Computed values

When LiTlCa₂O₄ in No. 139 is calculated with r2SCAN meta-GGA, the volume of the conventional unit cell (Z = 2) is 208.2 Å³.